Simulation summary

r²SCAN run on CoNi3Cu2Sn6 (P-3m1, no. 164) finished: conventional cell volume = 209.0 Å³, number of atoms in the cell = 12
PET-OMat-S (machine-learned potential) run on Ba3Ga2 (C2/c) finished: conventional cell volume (20 atoms) = 754.8 Å³
GGA-PBEsol run on LuZrPt4 (F-43m, no. 216) finished: unit cell volume (24 atoms) = 417.5 Å³
GGA-PBE run on NaLiNb2Se6 (R3, no. 146) finished: volume of the conventional unit cell (hexagonal axes, 30 atoms) = 722.1 Å³